Computed values

PbSrCrSnO6 (space group F-43m) | HSEsol (remark: another spin order may be lower) | magnetic moment: 2.0 μB/formula unit
Mg2(SO4)S (space group I41/amd) | r²SCAN+rVV10 | net moment: 0.00 μB/formula unit
Bi2MnAlO6 (space group R3) | HSEsol (remark: another spin order may be lower) | magnetic moment: 4.0 μB per formula unit
CsAlTiS4 (space group I-4) | r²SCANh | magnetic moment: 0.00 μB per formula unit
BaRuSn4 (space group I4/mcm) | r²SCAN | total magnetization: 0.00 μB per formula unit
Mn3Fe3Ga2 (space group Amm2) | LDA (remark: another spin order may be lower) | total magnetic moment: 8.71 μB per formula unit
La2Pd3Cd (space group Pnma) | r²SCAN | magnetic moment: 0.00 μB/formula unit
MnNiCo2 (space group P4mm) | GGA-PBE (remark: another spin order may be lower) | total spin moment per formula unit: 3.95 μB